r2SCAN+rVV10 run on TaCoTe3 in bilayer form finished: out-of-plane interlayer stiffness = 48.7 GPa/nm, shear stiffness K_s = 21.6 GPa/nm, spacing between the closest atomic planes of the two layers = 2.64 angstrom
r2SCAN+rVV10 run on Ca2N in bilayer form (remark: this method failed a lab check: normal stiffness) finished: out-of-plane interlayer stiffness = 115 GPa/nm
r2SCAN+rVV10 run on HgCdAsBr in bilayer form (remark: this method failed a lab check: normal stiffness) finished: out-of-plane interlayer stiffness = 33.2 GPa/nm
r2SCAN+rVV10 run on NiS2 in bilayer form finished: out-of-plane interlayer stiffness = 62.2 GPa/nm, shear stiffness K_s = 73.4 GPa/nm, spacing between the closest atomic planes of the two layers = 2.31 angstrom
r2SCAN+rVV10 run on SnBi2Te4 in bilayer form finished: out-of-plane interlayer stiffness = 30.1 GPa/nm, shear stiffness K_s = 17.1 GPa/nm, spacing between the closest atomic planes of the two layers = 2.944 angstrom
r2SCAN+rVV10 run on Ta2NiS6 in bilayer form finished: out-of-plane interlayer stiffness = 60.2 GPa/nm, shear stiffness K_s = 23.9 GPa/nm, spacing between the closest atomic planes of the two layers = 2.42 angstrom
r2SCAN+rVV10 run on Ta3SiTe6 in bilayer form finished: out-of-plane interlayer stiffness = 61.7 GPa/nm, shear stiffness K_s = 17.8 GPa/nm, spacing between the closest atomic planes of the two layers = 3.312 angstrom
r2SCAN+rVV10 run on ZrTe3 in bilayer form finished: out-of-plane interlayer stiffness = 53.6 GPa/nm, shear stiffness K_s = 13.7 GPa/nm, spacing between the closest atomic planes of the two layers = 3.31 angstrom